Computed values

Calculations on ThRh3 (Pm-3m) with MS2 yield a conventional cell volume of 67.40 Å³, a number of atoms in the cell of 4 and a volume per atom of 16.85 Å³.
With DFT (PBEsol), we obtain for RuIrAlCu (P3m1) a conventional cell volume of 53.46 Å³ and a number of atoms in the cell of 4.
With DFT (PBEsol), we obtain for tetragonal Ni2PtCoGeSi (P4mm) a conventional cell volume of 73.19 Å³, a number of formula units Z of 1 and a volume per atom of 12.20 Å³.
With DFT (r2SCAN), we obtain for monoclinic Ir4Fe3W2 (C2/m) a conventional cell volume (Z = 2) of 249.7 Å³.
Calculations on SrZrO3 (Pnma) with hybrid DFT (HSE06) yield a conventional cell volume of 276.0 Å³, a number of formula units Z of 4 and a volume per atom of 13.80 Å³.
Calculations on trigonal SnGe3 (P3m1) with PET-OMAD-S (machine-learned potential) yield a conventional cell volume of 205.3 Å³ and a number of formula units Z of 2.
Calculations on vacancy-ordered double perovskite TiCs2Br6 with hybrid DFT (HSE06) yield a conventional cell volume (36 atoms) of 1316 Å³ and a volume per atom of 36.56 Å³.
Calculations on trigonal Co3Fe10Si11 (P3) with DFT (r2SCAN) yield a conventional cell volume of 263.3 Å³ and a number of formula units Z of 1.